Simulation summary

AgAu₇Sn₈Sb₈ (space group P1, No. 1) by r²SCAN -> calculated electronic band gap 0.00 eV
TiIrSi (space group Pnma, No. 62), (210) surface by r²SCAN -> surface energy 2.23 J m-2
glassy TiO₂-HfO₂-Y₂O₃ (molar ratio 71.4:20.5:8.1) by r2SCAN+rVV10 (remark: a learned potential made the glass) -> phonon heat capacity C_v(100 K) in the harmonic approximation 0.185 J/g·K, phonon heat capacity C_v(150 K) in the harmonic approximation 0.293 J/g·K, phonon heat capacity C_v(200 K) in the harmonic approximation 0.379 J/g·K, phonon heat capacity C_v(250 K) in the harmonic approximation 0.444 J/g·K, phonon heat capacity C_v(300 K) in the harmonic approximation 0.492 J/g·K, phonon heat capacity C_v(400 K) in the harmonic approximation 0.553 J/g·K
NaSr₂CrF₈ (space group P2₁/c, No. 14) by r2SCAN+U -> compression modulus 55 GPa
LaMoN₃ (space group R3c, No. 161) by r²SCAN -> N 2p orbital occupancy per atom 3.9, occupied N 2p band centre relative to the VBM -2.66 eV
Ti₄MoSe₄ (space group I4/m, No. 87) by r²SCAN -> interband part of Im ε(ω) at a photon energy of 0.5 eV 56, interband part of Im ε(ω) at a photon energy of 0.75 eV 38, interband part of Im ε(ω) at a photon energy of 1 eV 31, interband part of Im ε(ω) at a photon energy of 1.25 eV 25, interband part of Im ε(ω) at a photon energy of 1.5 eV 22, interband part of Im ε(ω) at a photon energy of 2 eV 19
Mg3Al14O24 (space group Cm), holes by r2SCAN + SOC (remark: The holes are so heavy that they may hop rather than move in bands, which the calculation assumes) -> absolute Seebeck coefficient S(T = 300 K) at doping level N = 1e+18 cm⁻³ 727 μV/K, absolute Seebeck coefficient S(T = 300 K) at doping level N = 1e+19 cm⁻³ 528 μV/K, absolute Seebeck coefficient S(T = 300 K) at doping level N = 1e+20 cm⁻³ 329 μV/K, absolute Seebeck coefficient S(T = 300 K) at doping level N = 1e+21 cm⁻³ 124 μV/K
Cd(SH)I (space group Pmn2₁, No. 31) by r2SCAN+rVV10 shifted to the HSE06 gap -> calculated E_onset − E_g 0.34 eV, lowest photon energy with direct absorption coefficient α_dir ≥ 10 μm⁻¹ 3.61 eV, direct contribution to the absorption coefficient at 589 nm 0.00 per μm, η_max of an ideal 0.5 μm thick solar cell (direct transitions only) 8.5 %
Co₄MgIn₃ (space group P4/mmm, No. 123) by r²SCAN -> compression modulus 139 GPa
In3Ga4P6As (space group R3m) by PET-OMat-S (machine-learned potential) (remark: without LO-TO splitting) -> highest Γ-point phonon frequency 359 cm⁻¹
Rb₂SrPu₂O₇ (space group I4/mmm, No. 139) by r2SCAN shifted to the HSE06 gap -> calculated E_onset − E_g 0.23 eV, lowest photon energy with direct absorption coefficient α_dir ≥ 10 μm⁻¹ 3.36 eV, direct contribution to the absorption coefficient at 589 nm 0.00 per μm, η_max of an ideal 0.5 μm thick solar cell (direct transitions only) 8.8 %
NiCuSb₂ (space group Pnnm, No. 58), (121) surface, NM calculation by r²SCAN -> E_vac − E_F 4.53 eV